Calculated properties

Formula	Functional	Remark	Schottky barrier Φ_n [eV]	Schottky barrier Φ_p [eV]
PdCu3(110) (Pm-3m)/GdAlO3(100) (Pnma)	r²SCAN+rVV10 with HSE06 band edges	this method failed a lab check: a barrier's change between two metals on one substrate; 4f levels left out	3.44	3.40